Computed values

DFT (r2SCAN) run on tetragonal Ni5PtRh4 (No. 88) finished: formation energy = 0.0 eV per atom
MACE-MPA-0+D3(BJ) (machine-learned potential) run on rhombohedral Sb2Te3 (No. 166), 2D form, thickness of 2 layers finished: cleavage energy = 0.5 J/m²
PW91 run on monoclinic Al3In2N8Y3 (No. 8), -0.8% equibiaxial strain in (001) finished: computed band gap = 1.2 eV
DFT (r2SCAN) run on cubic AuNi4Sc (No. 216) finished: density = 10.23 g/cm³, energy above competing phases = -18 meV/atom, cohesive energy = 4.72 eV/atom, states at Fermi level = 0.85 per eV per atom
PBEsol+DMFT at 600 K, paramagnetic run on 2H-BaCoO3 (P63/mmc), double counting: following, kelvin: 600 finished: paramagnet's gap by DMFT = 0.0 eV, mass enhancement by DMFT = 2.6, electronic heat capacity coefficient γ by DMFT, per formula unit = 50.4 mJ/(mol K²), paramagnet's largest lasting local moment along one axis by DMFT = 0.9 μB, largest instantaneous local moment along one axis by DMFT = 1.56 μB
DFT-PBEsol run on YCoSi2 (Cmcm) finished: density = 5.44 g/cm³, states at Fermi level = 0.31 per eV per atom
DFT-PBEsol run on orthorhombic Al4BaPt3Zn (No. 63) finished: density = 8.76 g/cm³, states at Fermi level = 0.42 per eV per atom
r2SCAN+rVV10 run on monoclinic Bi2Ni (No. 12) finished: computed band gap = 0.0 eV
r2SCAN+rVV10 run on Sc2Se4Zn spinel finished: volume = 23 Å³ per atom
r2SCAN+rVV10 run on rhombohedral AlO3Sc (No. 161) finished: magnetic moment = 0.0 μB per atom
r2SCAN+rVV10 run on PdSbPo (P213) finished: formation energy = -0.3 eV per atom
DFT (r2SCAN) run on hexagonal AlB2Ti2 (No. 194) finished: formation energy = -0.8 eV per atom